compound & symmetry & system & functional & remark & result \\
\hline
Nb$_2$WMo$_4$ & Fmm2 & at 4 GPa & PBEsol & - & average volume per atom 15.7 Å^3/atom \\
Hf$_2$Ta$_3$N$_4$ & P$\bar{3}$m1 & - & r²SCAN+SOC & - & E$_f$ -1.35 eV/atom \\
Ti5NbFe6 & Immm & - & r2SCAN & - & net magnetic moment μ 0.30 μB per atom \\
ScMo2Fe9 & R-3m & neutral Sc-on-Mo antisite, 36-atom cell & r2SCAN & doubtful & DOS near E$_F$ (about ±0.4 eV) 0.754 states/eV per atom; spin polarization near the Fermi level 2.23 %; largest local magnetic moment (spin contribution) 2.451 μ_B \\
CoO$_{6}$Sr$_{2}$Ta & C2/m, no. 12 & - & r²SCAN+U & - & valence-band hole effective mass at an angle of 11° to c 4.1 m_0; m$_h$* perpendicular to that direction 4.1 m_0 \\
Sc$_2$ZrZnCu$_2$Al$_3$ & Amm2 & - & PBEsol & - & min. optical phonon freq. at Γ (imag. as negative) 114.9 1/cm; electron-phonon interaction constant lambda 0.540; electron MFP at 300 K 2.615 nm \\
In$_2$SnO$_5$ & P$\bar{1}$ & ISPIN = 1 & r²SCAN+rVV10 & - & mass per unit volume 7.13 g/cm^3; cohesive energy per atom 4.76 eV/atom \\
RhIr$_2$ & P$\bar{3}$m1 & - & r2SCAN & - & absorption cross section per unit volume of a small sphere in water from 400 to 700 nm 6.7 μm²/μm³; absorption cross section per unit volume of a small sphere in water from 700 to 1350 nm 1.7 μm²/μm³ \\
Ho$_5$S$_7$ & C2/m & - & r2SCAN & - & unscreened free-carrier plasma energy ħω_p 2.23 eV; minimum unscreened plasma energy over polarizations 0.98 eV; lowest plasmon energy 1.27 eV; spectral width of the transmission window above the plasmon 0.21 eV; total solar absorptance of an opaque surface 77 %; daylight transmittance of a 10 nm film 87 % \\
Ca$_2$Ag$_4$In$_3$ & P$\bar{3}$m1 & - & r2SCAN & - & average volume per atom 22.1 Å^3/atom \\
CoIrSn4 & P4/mmm & - & r2SCAN & - & Im ε$_{inter}$ at ħω = 0.5 eV 67; Im ε$_{inter}$ at ħω = 0.75 eV 32; Im ε$_{inter}$ at ħω = 1 eV 22; Im ε$_{inter}$ at ħω = 1.25 eV 17; Im ε$_{inter}$ at ħω = 1.5 eV 17; Im ε$_{inter}$ at ħω = 2 eV 18 \\
Nb$_3$AsP$_6$O$_{24}$ & R3 & - & r2SCAN & - & mean onsite force constant of the niobium atoms 559 N/m; mean onsite force constant of the arsenic atoms 180 N/m; mean onsite force constant of the phosphorus atoms 971 N/m; mean onsite force constant of the oxygen atoms 345 N/m \\